First-principles data

crystal & space group & functional & remark & result \\
\hline
SrY2Zn2Bi4 & P63/mmc & r2SCAN meta-GGA & - & volume of the conventional unit cell (18 atoms) 553.1 Å³ \\
CaCuBi & #194 & SOGGA & - & volume of the conventional unit cell 142.2 Å³; number of formula units Z 2; volume per atom 23.70 Å³ \\
La2NiVO6 & #14 & r²SCAN+U & - & volume of the conventional unit cell (20 atoms) 238.8 Å³ \\
Ga2PBi & #122 & PET-OMAD-S (machine-learned potential) & - & volume of the conventional unit cell (16 atoms) 399.5 Å³; volume per atom 24.97 Å³ \\
AlB3N2Sb2 & #8 & r2SCAN meta-GGA & - & volume of the conventional unit cell (16 atoms) 209.3 Å³ \\
zincblende ZnS & - & MS2 & - & volume of the conventional unit cell (8 atoms) 156.6 Å³; volume per atom 19.58 Å³ \\
Ba3Mg2As4 & #12 & rev-vdW-DF2 & doubtful: the cell isn't fully relaxed & volume of the conventional unit cell 544.7 Å³; number of formula units Z 2; volume per atom 30.26 Å³ \\
Mg2SeTe & #160 & DFT-LDA & - & volume of the conventional unit cell (hexagonal axes) 352.1 Å³; number of formula units Z 3 \\
Ga6N5P & #8 & GFN1-xTB (tight binding) & - & volume of the conventional unit cell (24 atoms) 349.1 Å³ \\
ordered Sr0.5Ca0.5Cd & #225 & optPBE-vdW & - & volume of the conventional unit cell 495.2 Å³; number of atoms in the cell 16; volume per atom 30.95 Å³ \\
CsLiW3O9 & #187 & r2SCAN meta-GGA & - & volume of the conventional unit cell (Z = 1) 186.8 Å³ \\
LiLaCu2P2 & #164 & r2SCAN meta-GGA & - & volume of the conventional unit cell 97.08 Å³; number of atoms in the cell 6; volume per atom 16.18 Å³ \\
Cs2CuAlBr6 & Fm-3m & GGA-PBE & - & volume of the conventional unit cell 1216 Å³; number of atoms in the cell 40 \\
ScHfW3C5 & #51 & r2SCAN meta-GGA & - & volume of the conventional unit cell 439.2 Å³; number of atoms in the cell 40 \\
LaY2BiTa2O12 & P2/c & GGA-PBEsol & - & volume of the conventional unit cell (36 atoms) 464.4 Å³ \\
Mg2Sc2Ni & #69 & GGA-PBEsol & - & volume of the conventional unit cell 395.0 Å³; number of formula units Z 4; volume per atom 19.75 Å³ \\